Computed values

Calculations on tetragonal TiNiZnO4 [P4122] with r2SCAN+U yield a formation energy of -2.29 eV per atom.
With HSE06 hybrid DFT, we obtain for interstitial Ge in GeS2 [I-42d] a (2+/0) thermodynamic transition level above the valence band edge of 1.87 eV, a (2+/0) thermodynamic transition level below the conduction band edge of 1.83 eV, a (0/2−) thermodynamic transition level above the valence band edge of 2.75 eV and a (0/2−) thermodynamic transition level below the conduction band edge of 0.95 eV.
With r2SCAN meta-GGA, we obtain for cubic ZnIrYLa [F-43m] an atomic volume of 22.7 Å^3/atom.
With r2SCAN+rVV10, we obtain for trigonal MnNa2F6 [P-31m] (ferromagnetic (0001) planes stacked antiferromagnetically) a largest atomic spin magnetic moment of 2.570 Bohr magnetons and an energy referenced to the solution from a ferromagnetic initial guess of -0.38 meV per Mn atom.
Calculations on tetragonal ZnCa2Ba [P4/mmm] with r2SCAN meta-GGA yield an Im ε_inter at ħω = 0.5 eV of 66, an Im ε_inter at ħω = 0.75 eV of 35, an Im ε_inter at ħω = 1 eV of 22, an Im ε_inter at ħω = 1.25 eV of 16, an Im ε_inter at ħω = 1.5 eV of 14 and an Im ε_inter at ħω = 2 eV of 10.
Calculations on N incorporated on the O site in a-O0.6Ga0.4 (mean value for the sites sampled) with HSE06 hybrid DFT (remark: this method missed its lab check; a learned potential made the glass; only 3 of 6 sites gave a value) yield a -1 → 0 charge transition level above the valence band top, atoms fixed in the relaxed structure of charge state -1 of 0.81 eV and a vertical transition level (-1 → 0), depth below the conduction band minimum of 2.95 eV.
Calculations on rhombohedral Pd3Co2Fe2 [R3m] ((0001) biaxial strain, ε = +0.8%) with GGA-PBEsol yield an atomic volume of 12.9 Å^3/atom.
Calculations on a N self-interstitial in orthorhombic Ba5Si2N6 [P212121] (reservoirs: phases into which the host would decompose) with r2SCAN with HSE06 band edges yield a formation energy E_f of the defect with charge -1 for a Fermi level at the top of the valence band of 3.14 eV and a formation energy E_f of the defect with charge -2 for a Fermi level at the top of the valence band of 5.84 eV.
With r2SCAN with HSE06 band edges, we obtain for Te on the Ca site in monoclinic CaTe2O5 [P21/c] (remark: further charges may be stable) a (4+/2+) thermodynamic transition level above the valence band edge of 0.98 eV, a (4+/2+) thermodynamic transition level below the conduction band edge of 3.74 eV, a (2+/0) thermodynamic transition level above the valence band edge of 2.76 eV, a (2+/0) thermodynamic transition level below the conduction band edge of 1.96 eV, a (0/−) thermodynamic transition level above the valence band edge of 3.36 eV and a (0/−) thermodynamic transition level below the conduction band edge of 1.36 eV.
Calculations on the Mössbauer hyperfine parameters of 119Sn in triclinic SnCrIn2Br6 [P-1] with r2SCAN+rVV10 yield a tin isomer shift referenced to SnO2 or CaSnO3 of 3.84 mm/s, an electric quadrupole splitting at the tin nucleus of 0.91 mm/s, a main component V_zz of the EFG tensor at Sn of -9.92 ×10²¹ V/m² and a η_Q(Sn) of 0.83.
Calculations on SrRuO3 [Cmcm] with r2SCAN meta-GGA yield a main component V_zz of the EFG tensor at Sr of 6.55 ×10²¹ V/m², a η_Q(Sr) of 0.22, a magnitude of the Sr quadrupole coupling constant of 48.3 MHz, a highest zero-field quadrupole resonance frequency of the Sr nuclei of 8.02 MHz, a main component V_zz of the EFG tensor at Ru of 12.5 ×10²¹ V/m² and a η_Q(Ru) of 0.10.
Calculations on rhombohedral Al2CaAs2O7 [R32] (evaluated at temperature T = 600 K) with r2SCAN meta-GGA yield a frequency at 50% cumulative lattice thermal conductivity of 71 cm^-1 and a frequency at 90% cumulative lattice thermal conductivity of 183 cm^-1.
Calculations on rhombohedral Al2Te3 [R3] with r2SCAN+rVV10 yield an E_hull of 60 meV per atom, a cohesive energy of the solid of 3.47 eV per atom, a calculated density of 4.59 g/cm³ and an energy of formation including the spin-orbit interaction of -0.456 eV per atom. Experimentally, Al2Te3 (phase not stated) has a cohesive energy of 3.36 eV per atom (heats of formation), a density of 4.5 g/cm³ (300 K) and a formation enthalpy of -0.676 eV/atom (298 K, combustion microbomb calorimetry).
With r2SCAN meta-GGA, we obtain for the (100) face of cubic Al8Fe5 [I-43m] (top layer 4 Al, then 2 Fe) an isotropic surface stress f (tensile positive) of 1.7 N/m.
Calculations on triclinic SrCuO4 [P-1] with r2SCAN+U yield a calculated direct band gap of 1.30 eV.
With r2SCAN meta-GGA, we obtain for tetragonal In4La3Sr [P4/mmm] a G of 22.4 GPa, a modulus of elasticity of 57.8 GPa, a Poisson's ratio σ of 0.29, a calculated density of 6.35 g/cm³, an inverse volume compressibility of 46.1 GPa and an elastic anisotropy (universal index) of 2.5.
With GGA-PBEsol, we obtain for Pt incorporated on the Ag sublattice (10-fold site) in monoclinic AgSrO2 [C2/m] (substitution level 1/6) a substitution energy E_sub of -0.62 eV.
With r2SCAN meta-GGA, we obtain for tetragonal PtNi14Cr [P4/mmm] a main component V_zz of the EFG tensor at Cr of -1.56 ×10²¹ V/m², a η_Q(Cr) of 0.00, a magnitude of the Cr quadrupole coupling constant of 5.64 MHz and a highest zero-field quadrupole resonance frequency of the Cr nuclei of 2.82 MHz.
Calculations on Y3CoIn3Si2 [P-62m] with r2SCAN meta-GGA yield a resistivity–mean free path product along the worst axis of 39.6 ×10⁻¹⁶ Ω m².
With r2SCAN meta-GGA, we obtain for Ta2V3Mo3 [Immm] a spectral reflectance R(λ) at 450 nm of 56 %, a spectral reflectance R(λ) at 550 nm of 60 %, a spectral reflectance R(λ) at 633 nm of 61 % and a spectral reflectance R(λ) at 650 nm of 62 %.
With HSE06 hybrid DFT, we obtain for a random solid solution of Cd0.896Zn0.104S [P63mc] a calculated energy gap including spin-orbit interaction of 2.30 eV and a calculated band gap bowing parameter of 0.61 eV.
Calculations on Sc2S2Se [Immm] with PET-MAD-S 1.6 (machine-learned potential) yield an isotropic shear modulus μ (Hill approximation) of 38.45 GPa, a Young's modulus (Voigt–Reuss–Hill average) of 93.94 GPa, a Poisson's ratio (Voigt–Reuss–Hill average) of 0.222, a longitudinal wave velocity of the polycrystalline aggregate of 5.638 km/s, a polycrystalline shear wave velocity of 3.372 km/s and a θ_D from the mean sound velocity of 391.3 K.
With r2SCAN+rVV10, we obtain for the (201) surface of As4Se3S3 [Cm] a surface formation energy of 0.20 J/m².
Calculations on the (110) surface of Li23Sr6 [Fm-3m] (ending in half a plane of Li over 2 Sr) with r2SCAN meta-GGA yield a work function Φ of 2.85 eV.